Computed values

1. Co3Ga (space group I4/mmm, #139): r2SCAN meta-GGA formation energy -0.05 eV per atom
2. Pd9Au2Sn (space group P4/mmm, #123): r2SCAN meta-GGA field gradient Vzz (Sn) -3.44 ×10²¹ V/m², field gradient's asymmetry (Sn) 0.00
3. Ca3EuN2I2 (space group Pm, #6): r2SCAN meta-GGA energy above hull 12 meV/atom, cohesive energy 3.94 eV/atom, density 4.92 g/cm³, formation energy with spin-orbit coupling -1.364 eV/atom
4. RbNiCoCl6 (space group P312, #149): r2SCAN+U+rVV10 electrons per atom (filled shells, Cl 3p) 5.5, band centre from the valence band top (filled shells, Cl 3p) -1.96 eV
5. Bi2Se3 (space group C2/m, #12), Se-on-Bi antisite, most favourable growth environment for this defect, position 4i, (x, y, z) = (0.23, 0, 0.7): r2SCAN+rVV10 with HSE06 band edges formation energy with Fermi level in mid gap 1.09 eV
6. Ca2FeTeO6 (space group P-1, #2): r2SCAN+U and HSE06 strongest infrared line 417 cm-1, strongest infrared line's intensity 933 km/mol, total infrared intensity 6753 km/mol, highest polar longitudinal frequency 776 cm-1
7. Zr2AuGa2 (space group P4/mbm, #127): r2SCAN meta-GGA calculated band gap with spin-orbit coupling 0.00 eV
8. VBr4F6 (space group P21/c): r2SCAN+rVV10 calculated least direct gap 0.49 eV
9. LaCuO3 (space group R-3c, #167), S on the O site, 1/24 substitution: HSE06 hybrid DFT (remark: doubtful: the cells may differ in a second way, such as a distortion that only some of them made, so their differences needn't come from the stated change) substitution energy 0.90 eV
10. Y2GeRuO8 (space group C2, #5): r2SCAN meta-GGA distance to the next valence band of its spin 0.45 eV
11. BaCeTi2O5 (space group P4/mmm, #123): r2SCAN+U states at the Fermi level per eV per atom of its element (Ba 5d) 0.026, states at the Fermi level per eV per atom of its element (Ce 5d) 0.18, states at the Fermi level per eV per atom of its element (Ce 4f) 0.17, states at the Fermi level per eV per atom of its element (Ti 3d) 0.83, states at the Fermi level per eV per atom of its element (O 2p) 0.055
12. Pnma TiSi(001) on P63/mmc WS2(0001): r2SCAN+rVV10 shortest distance across 2.65 Å, interface dipole -0.41 eV
13. AcAu3Si (space group I4mm, #107): r2SCAN meta-GGA unscreened plasma energy of free electrons 4.72 eV, least unscreened plasma energy over polarisations 4.59 eV, lowest plasmon 12.33 eV, plasmonic quality −ε1/ε2 at 633 nm 1.2, sunlight absorbed by an opaque piece 35 %, daylight through a 10 nm film 33 %
14. Mg3Sb2O8 (space group R-3m, #166): DFT (PBEsol) formation energy -1.94 eV per atom
15. NaGa3O2F6 (space group P-3m1, #164): r2SCAN meta-GGA field gradient Vzz (Na) -0.71 ×10²¹ V/m², field gradient's asymmetry (Na) 0.00, quadrupole coupling size (Na) 1.78 MHz, highest NQR line (Na) 0.891 MHz, field gradient Vzz (Ga) -13.0 ×10²¹ V/m², field gradient's asymmetry (Ga) 0.05
16. Ca3SnF2 (space group Cmcm, #63), -0.8% (001) biaxial strain: DFT (PBEsol) energy relative to the unstrained cell 0.705 meV/atom, mean in-plane stress, positive in tension -0.642 GPa